Simulation summary

HSE06 + spin-orbit coupling predicts that holes in NaORb (No. 129) has a Seebeck coefficient at 600 K (doping 1e+18 per cm³) of 850 μV/K, a Seebeck coefficient at 600 K (doping 1e+19 per cm³) of 652 μV/K, a Seebeck coefficient at 600 K (doping 1e+20 per cm³) of 455 μV/K and a Seebeck coefficient at 600 K (doping 1e+21 per cm³) of 266 μV/K.
r²SCAN gives Y3Mg2Cu7 (R-3m) a resistivity times mean free path along worst axis of 13.0 ×10⁻¹⁶ Ω m².